First-principles data

Within HSE06, CsNiC2N2Br (I4/mmm) (remark: other calculations of this phase find no net moment) is found to have a net magnetic moment of 1.00 μB per formula unit.
Within r2SCAN+U, Fe7V3O16 (Cm) is found to have a total spin moment per formula unit of 21.00 μB.
Ti2PdPt (P4/mmm) was studied in r2SCAN, where its magnetic moment equals 0.00 μB per formula unit.
MgZn3Se4 (P-43m) was studied in r2SCAN, where its net moment per formula unit equals 0.00 μB.
Within r2SCAN+rVV10, Nb2NiSe6 (C2/m) is found to have a net moment of 0.00 μB/formula unit.
Within r2SCAN+rVV10, NaSc(SO4)2 (R3) is found to have a magnetic moment of 0.00 μB per formula unit.
Within HISS, Sc3Cu4 (I4/mmm) (remark: other calculations of this phase find no net moment) is found to have a net moment of 0.95 μB/formula unit.
Within LDA, Mn3Al2Si (Cmmm) (remark: another spin order may be lower) is found to have a total magnetic moment of 6.31 μB/formula unit.
Al2WO6 (P-31m) was studied in HSE06, where its magnetic moment equals 0.00 μB/formula unit.
Within PBE, CeFeNiSi (Cmcm) is found to have a total magnetic moment per formula unit of 0.46 μB.
Within r2SCAN, CoNi3Ag2Sn2 (Pm) (remark: another spin order may be lower) is found to have a magnetic moment of 2.29 μB/formula unit.
hexagonal yttrium phosphate was studied in r2SCAN, where its magnetic moment per formula unit equals 0.00 μB.
Within PBE+U, vanadium monoxide (Fm-3m) is found to have a total magnetic moment of 0.00 μB per formula unit.
Bi2TiNbO7 (C2) was studied in r2SCAN (remark: the magnetic order is undecided), where its magnetic moment per formula unit equals 1.00 μB.
Within r2SCAN, Sm5Ir2Bi (I4/mcm) (remark: 4f moments left out) is found to have a total spin moment per formula unit of 0.00 μB.
Within r2SCAN, sodium orthotantalate (P2/c) is found to have a magnetic moment of 0.00 μB per formula unit.
Within r2SCAN, AgFe2O4 (P2/m) is found to have a magnetic moment per formula unit of 7.0 μB.
CuMg8Zn6AlSe16 (I-42m) was studied in r2SCAN, where its total spin moment equals 0.00 μB/formula unit.
ScAmSe3 (Cmcm) was studied in r2SCAN, where its total magnetic moment per formula unit equals 6.01 μB.
Sr3MoCrO7 (I4mm) was studied in r2SCAN, where its magnetic moment equals 0.00 μB/formula unit.
D019 GdAl3 was studied in r2SCAN, where its net moment equals 0.00 μB/formula unit.
Within r2SCAN, titanium monotelluride (P63/mmc) (remark: the magnetic order is undecided) is found to have a total spin moment of 0.00 μB/formula unit.
Mn3Al5 (I4/mmm) was studied in r2SCAN, where its magnetic moment equals 2.79 μB per formula unit.
Within r2SCAN+U, LiFeSb2O7 (C2221) is found to have a total magnetic moment per formula unit of 0.00 μB.
Within r2SCAN, CrTi2VN4 (I-4m2) is found to have a total moment μ_tot of 0.00 μB per formula unit.
Fe2CoMn3 (P2/m) was studied in PBEsol, where its magnetic moment per formula unit equals 0.00 μB.
Co2Ga2TiO8 (C2/m) was studied in r2SCAN+U, where its total magnetic moment per formula unit equals 0.00 μB.
UNiP2 (I4/mmm) was studied in r2SCAN, where its magnetic moment equals 1.53 μB/formula unit.
Ni2AlSi2 (P-3m1) was studied in r2SCAN, where its total spin moment equals 0.00 μB/formula unit.
AlGeO3 (P-31m) was studied in PBEsol, where its magnetic moment equals 0.00 μB/formula unit.
hydrogen sulfide (Pbcm) was studied in r2SCAN+D4, where its total magnetic moment equals 0.00 μB/formula unit.
Within PBEsol, SrPd2Ge2 (I4/mmm) is found to have a magnetic moment per formula unit of 0.00 μB.